Simulation summary

rhombohedral Sb<sub>2</sub>Se<sub>3</sub> was studied in HSE06 with spin-orbit coupling, where its HSE06+SOC band gap equals 0.00 eV, its E<sub>inv</sub> (HSE06, negative for inverted bands) equals -0.02 eV and its topological gap (HSE06) equals 0.00 eV.